Simulation summary

Ca(OH)₂ (P3̄m1) / r2SCAN+D3 / unit cell volume: 52.50 Å³ / number of atoms in the cell: 5
In₃GaP₂As₂ (Amm2) / GGA-PBEsol / unit cell volume (16 atoms): 406.1 Å³
Hf₃TiTa₄Si₉P₃S₄ (P4mm) / r²SCAN / unit cell volume (Z = 1): 376.6 Å³ / volume per atom: 15.69 Å³
MgTi3C2N2 (R-3m) / r²SCAN / unit cell volume (hexagonal axes, Z = 3): 239.3 Å³ / volume per atom: 9.970 Å³